First-principles data

formula, space group, theory, result
orthorhombic Al3Tc, #71, r²SCAN+rVV10, conventional cell volume 115.3 Å³; number of atoms in the cell 8
tetragonal Br2ClPY2, #123, MACE-MPA-0 (machine-learned potential), cell volume (6 atoms) 176.1 Å³